Calculated properties

r2SCAN run on Rh2In (space group Pnma, No. 62) finished: cell volume V = 187.7 Å³, number of atoms in the cell = 12